First-principles data

We ran DFT (r2SCAN) on Ga4Dy3Sm2 [#14] and found that its bulk modulus is 65 GPa. We ran r2SCAN+rVV10 on Ge4As2S [#166] and found that its bulk modulus is 65 GPa. When In2TeS2 [#9] is calculated with r2SCAN+rVV10, the bulk modulus is 27 GPa. We ran r2SCAN+U on TiFeLaCaO6 [#7] and found that its bulk modulus is 183 GPa. When C13H13N3O2 [#4] is calculated with r2SCAN+rVV10, the bulk modulus is 12 GPa. When GdNaCs2HF5 [#107] is calculated with DFT (r2SCAN), the bulk modulus is 33 GPa. When SnFeNaO4 [#26] is calculated with r2SCAN+U, the bulk modulus is 139 GPa. We ran DFT (r2SCAN) on Al4GaFe5 [#123] and found that its bulk modulus is 141 GPa. We ran DFT (r2SCAN) on Ga4InPt3Ca2 [#115] and found that its bulk modulus is 99 GPa. When LuScO2 [R-3m] is calculated with DFT (r2SCAN), the bulk modulus is 131 GPa. We ran PET-OMat-S (machine-learned potential) on LaVN2 [P4/mmm] and found that its bulk modulus is 173 GPa. When ZrCr2GeSe6 [#43] is calculated with DFT (r2SCAN), the bulk modulus is 47 GPa. When CoBaNaH6 [#216] is calculated with DFT (PBEsol), the bulk modulus is 37 GPa. When cadmium tetrabromoaluminate (CdAl2Br8) [#7] is calculated with r2SCAN+rVV10, the bulk modulus is 13 GPa. When YCuS2 [P3m1] is calculated with DFT (LDA), the bulk modulus is 94 GPa. When Sr3Co2O4Cl2 [I4/mmm] is calculated with r2SCAN+U, the bulk modulus is 73 GPa. When VCs3S4 [#62] is calculated with r2SCAN+rVV10, the bulk modulus is 20 GPa. When RhFeO4 [#14] is calculated with r2SCAN+U, the bulk modulus is 194 GPa. We ran DFT (r2SCAN) on Fe2Mn5S8 [#3] and found that its bulk modulus is 48 GPa. We ran DFT (r2SCAN) on Re2WTa [#225] and found that its bulk modulus is 327 GPa. When BaSi2S5 [#227] is calculated with DFT (r2SCAN), the bulk modulus is 32 GPa. When In3NaAs2Te2 [#115] is calculated with PET-OMat-S (machine-learned potential), the bulk modulus is 31 GPa. We ran MACE-MPA-0 (machine-learned potential) on TaTiVO6 [#102] and found that its bulk modulus is 199 GPa. We ran DFT (r2SCAN) on GaPd5Mg [#123] and found that its bulk modulus is 142 GPa.